Sc3Ti4N8 in R-3m (double counting: following, bands: r2scan, kelvin: 600, wavelength: 5000) was studied in r2SCAN+DMFT at 600 K with no U on the anions, where its PM-phase bandgap Eg in the DMFT calculation of optical spectra equals 0.0 eV, its reflectivity at 5000 nm (DMFT) equals 94 %, its DMFT-calculated linear absorption coefficient for 5000 nm light equals 34.5 per μm, its DMFT optical spectral weight below 0.5 eV relative to band theory equals 97 %, its share of incident solar energy absorbed by a flat surface in DMFT equals 66 % and its DMFT luminous transmittance of a 10 nm thick metallic film equals 55 %.